Computed values

Within r²SCAN with HSE06 band edges, a Pd-on-Ta antisite defect in Ta2Pd3Se8 (space group No. 55) is found to have an E(+/0) - E_VBM of 0.53 eV, a donor ionization energy (+/0) of 0.71 eV, an acceptor ionization energy (0/-) of 0.79 eV and an E_CBM - E(0/-) of 0.45 eV.

The complex formed by Ge incorporated on the Al sublattice and Mg incorporated on the Al sublattice in alpha-aluminum oxide (space group No. 167) was studied in PBE0 (remark: some electrons of Ge_Al–Mg_Al(-3) may be the host's own), where its E(2-/3-) - E_VBM equals 8.46 eV.

Within HSE06, a Ca monovacancy in scheelite-type calcium selenate is found to have an E(+/0) - E_VBM of 1.19 eV, a donor ionization energy (+/0) of 4.59 eV, an E(0/2-) - E_VBM of 1.62 eV and an E_CBM - E(0/2-) of 4.15 eV.

Ga on Mg's site in Mg2GaPN4 (space group Pmn21) was studied in r²SCAN with HSE06 band edges (remark: further charges may be stable), where its E(+/-) - E_VBM equals 3.77 eV and its E_CBM - E(+/-) equals 0.28 eV.

Ag incorporated on the Cd sublattice in wurtzite cadmium selenide was studied in HSE06 (remark: further charges may be stable), where its acceptor ionization energy (0/-) equals 0.42 eV and its E_CBM - E(0/-) equals 1.16 eV.

C incorporated on the O sublattice in Bi2O2(SeO4) (space group No. 68) (Wyck. 16i, x/a = 0.16, y/b = 0.18, z/c = 0.41) was studied in DD-RSH-CAM, where its E(2+/+) - E_VBM equals 2.36 eV, its E_CBM - E(2+/+) equals 1.97 eV, its E(+/0) - E_VBM equals 2.71 eV and its donor ionization energy (+/0) equals 1.62 eV.

Cl on O's site in LiNbO3-type ZnSnO3 (space group R3c) was studied in r²SCAN with HSE06 band edges (remark: further charges may be stable), where its E(+/0) - E_VBM equals 3.13 eV and its donor ionization energy (+/0) equals 0.01 eV.

Within HSE06, Mg incorporated on the Cu sublattice in Cu2CdGeSe3S (space group No. 8) is found to have an E(+/0) - E_VBM of 1.01 eV and a donor ionization energy (+/0) of 0.01 eV.

Co incorporated on the Mo sublattice in yttrium molybdate (space group No. 32) (crystallographic site 4c, frac. coords. [0.2, 0.51, 0.09]) was studied in DD-RSH-CAM, where its E(+/-) - E_VBM equals 1.92 eV, its E_CBM - E(+/-) equals 5.10 eV, its E(-/2-) - E_VBM equals 4.31 eV, its E_CBM - E(-/2-) equals 2.72 eV, its E(2-/3-) - E_VBM equals 4.49 eV and its E_CBM - E(2-/3-) equals 2.53 eV.

A Si-on-N antisite defect in Si2(CN2)N2 (space group No. 41) (8b (0.03, 0.09, 0.06)) was studied in r²SCAN with HSE06 band edges (remark: further charges may be stable), where its E(3+/+) - E_VBM equals 1.15 eV, its E_CBM - E(3+/+) equals 4.63 eV, its acceptor ionization energy (0/-) equals 3.89 eV and its E_CBM - E(0/-) equals 1.89 eV.

The complex formed by Ge at a substitutional site and the Fe interstitial in silicon was studied in r²SCAN, where its E(+/0) - E_VBM equals 0.16 eV.

Within HSE06, the complex formed by C incorporated on the O sublattice and the Cu interstitial in m-hafnia (remark: C_O–Cu_i(+7) may not be converged; C_O–Cu_i(+5) may not be converged; a level of C_O–Cu_i may be missing) is found to have an E(7+/5+) - E_VBM of 1.90 eV and an E_CBM - E(7+/5+) of 3.79 eV.

N incorporated on the O sublattice in BaAu2O4 (space group No. 88) was studied in HSE06, where its acceptor ionization energy (0/-) equals 2.46 eV and its E_CBM - E(0/-) equals 0.64 eV.

Within r²SCAN+rVV10 with HSE06 band edges, interstitial Se in Ga2TeSe2 (space group I41md) (remark: further charges may be stable) is found to have an E(+/0) - E_VBM of 0.23 eV, a donor ionization energy (+/0) of 2.29 eV, an E(0/2-) - E_VBM of 2.11 eV and an E_CBM - E(0/2-) of 0.41 eV.

C on P's site in fibrous red P (space group P-1) (site 2i at 0.04 0.1 0.35) was studied in DD-RSH-CAM (remark: further charges may be stable), where its acceptor ionization energy (0/-) equals 1.17 eV and its E_CBM - E(0/-) equals 1.33 eV.

Within HSE06, Li on Hg's site in Hg2CdZnS4 (space group I-42m) is found to have an E(+/-) - E_VBM of 0.36 eV and an E_CBM - E(+/-) of 1.01 eV.